{"formula": "CsI2Br", "sg": "Pnma, No. 62", "xc": "r²SCAN+rVV10", "highest phonon frequency [cm-1]": 178, "highest longitudinal phonon frequency at gamma [cm-1]": 178, "mean phonon frequency [cm-1]": 71, "Debye temperature of the mean phonon frequency [K]": 136, "widest phonon gap [cm-1]": 23, "zero point energy [meV/atom]": 13.2}